Computed values

At the r²SCAN level, PtCoFeV in No. 47 shows a K0 of 185 GPa. At the r²SCAN level, a dilute B solute on C's site in Mo2C in P-31m shows a ΔH_soln (at solute saturation) of 0.53 eV and a volume change of the host lattice of 1.6 Å³ per solute atom. According to r²SCAN, hole self-trapping in kesterite ZnAg2GeS4 (remark: no self-trapped carrier was found) has a stabilisation energy of the self-trapped state of 0.00 eV. At the r2SCAN+U+rVV10 shifted to the HSE06 gap level, Rb2MnBr6 in Fm-3m shows a direct contribution to the absorption coefficient at 589 nm of 49 per μm and a theoretical maximum power conversion efficiency of a 0.5 μm thick solar cell from direct absorption of 23.1 %.